Calculated properties

Q: What does DFT (PBEsol) give for trigonal Ru<sub>3</sub>Al<sub>2</sub>Co<sub>7</sub> (space group P3m1) (remark: doubtful; another spin order may be lower)?
A: The net moment is 7.73 μB/formula unit.

Q: What does r2SCAN+rVV10 give for orthorhombic Na<sub>3</sub>Ba<sub>2</sub>EuBiSb<sub>2</sub> (space group Amm2)?
A: The net moment is 7.00 μB/formula unit.